Crystal & Space group & System & Functional & Remark & Result \\
\hline
Tl2Mn2SbSe6 & C2/m & - & r²SCAN+rVV10 & - & normalized first moment of the occupied Sb 5s projected density of states about E$_F$ -8.92 eV; number of 5p electrons per antimony atom in filled states 2.5; number of 4p electrons per selenium atom in filled states 4.6; normalized first moment of the occupied Se 4p projected density of states about E$_F$ -3.00 eV \\
Li4CaP2 & R-3m & (0001) surface & r2SCAN & - & E$_{surf}$ 0.5 J/m2 \\
monoclinic C$_{11}$H$_{11}$NO$_5$Zn & P2$_1$ & - & r²SCAN+rVV10 & - & main component V$_{zz}$ of the EFG tensor at N -7.05 ×10²¹ V/m²; EFG asymmetry parameter η at the N site 0.29; size of the N NMR quadrupolar coupling C$_Q$ 3.48 MHz; highest pure quadrupole resonance frequency of nitrogen 2.87 MHz; main component V$_{zz}$ of the EFG tensor at Zn 7.03 ×10²¹ V/m²; EFG asymmetry parameter η at the Zn site 0.60 \\
trigonal magnesium zinc oxide MgZn$_2$O$_3$ & P3m1 & -1.2% uniaxial deformation along [11$\bar{2}$0] & r2SCAN & - & length of lattice vector a 3.253 Å; cell length c 15.55 Å; mass density 4.774 g/cm^3; mean nearest-neighbour (NN) spacing 1.967 Å; distance from magnesium to the closest atom in its first coordination shell 1.955 Å; maximum first-shell bond length around magnesium 1.979 Å \\
cubic sodium lithium selenide NaLiSe & F$\bar{4}$3m & - & r2SCAN & - & formation energy from the elements -1.3 eV per atom \\
ScAu on H-terminated diamond(111) & - & - & r2SCAN & - & interfacial energy γ 0.15 J/m2 \\
orthorhombic YbAl$_3$CmO$_7$ & Cmm2 & - & HSE06 & - & calculated min. direct gap 1.15 eV \\
InAlAs (In fraction 0.6875)/In$_{0.4375}$Al$_{0.4375}$Ga$_{0.125}$As heterojunction, strained to InP (001) & - & - & HSE06 + SOC & - & conduction band offset of In$_{0.4375}$Al$_{0.4375}$Ga$_{0.125}$As with respect to In$_{0.6875}$Al$_{0.3125}$As 0.183 eV; valence band offset of In$_{0.6875}$Al$_{0.3125}$As with respect to In$_{0.4375}$Al$_{0.4375}$Ga$_{0.125}$As 0.106 eV; calculated energy gap of In$_{0.6875}$Al$_{0.3125}$As 1.003 eV; calculated energy gap of In$_{0.4375}$Al$_{0.4375}$Ga$_{0.125}$As 1.293 eV \\
triclinic C$_{17}$H$_{10}$ClF$_4$N$_3$ & P$\bar{1}$ & - & r²SCAN+rVV10 & - & electron effective mass 16.00 m_0 \\
orthorhombic gadolinium tin sulfide Gd$_2$SnS$_5$ & Pbam & temp. 300 K & r2SCAN & - & phonon frequency below which 50% of the heat is carried for a grain size of 100 nm 73 1/cm; phonon frequency below which 90% of the heat is carried for a grain size of 100 nm 192 1/cm \\
C11H16O6 & P21 & - & r²SCAN+rVV10 & - & calculated VBM–CBM gap 4.7 eV \\
RbBe2P3O10 & C2/c & Al on Be's site, in the growth that favours it most & r²SCAN with HSE06 band edges & - & formation energy E$_f$ of the defect with charge +1 for a Fermi level at the top of the valence band -3.02 eV; formation energy E$_f$ of the defect with charge 0 for a Fermi level at the top of the valence band 3.24 eV; formation energy E$_f$ of the defect with charge -1 for a Fermi level at the top of the valence band 7.66 eV \\
tetragonal strontium titanium niobium oxide SrTi$_2$Nb$_2$O$_6$ & P4/mmm & - & r²SCAN+U & - & real part of the dielectric function at 633 nm 6.2; ε$_2$ at 633 nm 12 \\
trigonal SrBiSbO$_6$ & P312 & - & an optimally tuned hybrid with spin-orbit coupling & - & calculated VBM–CBM gap 4.1 eV \\
orthorhombic strontium gallium aluminum selenide Sr$_2$GaAlSe$_5$ & Cmc2$_1$ & Mg$_\text{Al}$ defect & r²SCAN+rVV10 with HSE06 band edges & further charges may be stable & PL band width W(300 K) for electron capture by the 0 state 0.46 eV \\
a-Ge$_{33.33}$O$_{66.67}$ & - & Si$_\text{Ge}$ defect & HSE06 & this method failed its lab check; a learned potential made the glass; the carrier often lies away from the defect & standard deviation of the (+1/0) charge transition level above the VBM across sites 0.40 eV \\
tetragonal La$_5$LuSi$_{12}$N$_{22}$ & P4nc & - & PBEsol, at the ground state's structure & - & estimated depth of the Ce³⁺ 5d level below the conduction band edge 0.75 eV \\
monoclinic barium copper fluoride Ba$_2$Cu$_5$F$_{14}$ & C2/c & V$_\text{Cu}^{0}$ defect, Wyckoff site 8f, x = 0.04, y = 0.36, z = 0.64, Cu-rich chemical potential & r2SCAN & - & formation energy 3.0 eV \\
rhombohedral lanthanum zirconium arsenide LaZrAs$_2$ & R$\bar{3}$m & - & r2SCAN & - & modulus of rigidity 56.2 GPa; Young's modulus E 141 GPa; Poisson's ratio 0.25; mass density 6.48 g/cm^3; K 94.7 GPa; A$_U$ 1.2 \\
Na3NbSe4 & Fdd2 & - & HSE06 & - & calculated min. direct gap 2.54 eV; calculated band gap with SOC 2.51 eV \\
trigonal cesium lithium manganese bromide Cs$_3$LiMn$_2$Br$_9$ & P$\bar{3}$m1 & - & r²SCAN+U+rVV10 & - & magnetic moment on the manganese atom 4.33 μB \\
orthorhombic niobium nickel telluride NbNiTe$_5$ & Cmcm & - & r²SCAN+rVV10 & - & size of the Nb NMR quadrupolar coupling C$_Q$ 22.7 MHz; highest pure quadrupole resonance frequency of niobium 3.63 MHz \\
cubic titanium zinc oxide Ti$_3$Zn$_2$O & P4$_1$32 & Ga$_\text{Zn}$ defect, 1 out of 8 & r2SCAN & - & length of lattice vector a 6.803 Å; mean distance between the dopant and its 12 nearest neighbours 2.768 Å; relative change in volume per atom 0.125 % \\
Y4GeAsSe2 & P2/m & - & r2SCAN & - & elastic tensor component C$_{46}$ 16.8 GPa \\
Ca4Mg3H14 & P-62m & - & HSE06 & - & ε$_∞$ 3.99; refractive index 2.00; n$_{max}$ − n$_{min}$ 0.060; normal-incidence reflectance below the band gap 0.111; high-frequency polarizability α$_∞$ 27.3 Å³ per formula unit \\
YZnInSe3 & Cmcm & electrons & r²SCAN + SOC & - & S (900 K, doping 1e+18 cm⁻³) -771 μV K⁻¹; S (900 K, doping 1e+19 cm⁻³) -573 μV K⁻¹; S (900 K, doping 1e+20 cm⁻³) -375 μV K⁻¹; S (900 K, doping 1e+21 cm⁻³) -181 μV K⁻¹ \\
monoclinic C$_{26}$H$_{39}$Cl$_2$N$_2$O$_4$Sc & C2 & - & r²SCAN+rVV10 & - & elastic tensor component C$_{46}$ -0.7 GPa \\
orthorhombic SrAl$_2$Se$_2$S$_2$ & Cccm & - & r²SCAN+rVV10 & - & rms vibrational amplitude of strontium along a single axis at T = 298 K 0.114 Å; rms vibrational amplitude of aluminum along a single axis at T = 298 K 0.099 Å; rms vibrational amplitude of selenium along a single axis at T = 298 K 0.103 Å; rms vibrational amplitude of sulfur along a single axis at T = 298 K 0.103 Å \\
monoclinic titanium tantalum selenide TiTa$_2$Se$_6$ & C2/m & - & r²SCAN+rVV10 & - & volume 23 Å3/atom \\
Cu3Al3SiSe8 & P-4 & - & PET-MAD-S 1.6 (machine-learned potential) & without LO-TO splitting & highest phonon wavenumber at q = 0 (without LO–TO splitting) 423 1/cm \\
tetragonal manganese cobalt iridium silicide Mn$_4$CoIrSi$_2$ & P$\bar{4}$m2 & - & r2SCAN & - & unscreened Drude plasma energy 2.76 eV; smallest principal value of unscreened ħω_p 1.47 eV; energy of the lowest plasmon mode 20.90 eV; solar-weighted absorptance of an optically thick sample 48 %; visible light transmission (VLT) through a 10 nm film 20 %; width of the hyperbolic region 0.00 eV \\
cubic vanadium gold antimonide V$_6$AuSb & Pm$\bar{3}$ & - & r2SCAN & - & real part of the dielectric function at 633 nm 5.2; ε$_2$ at 633 nm 30 \\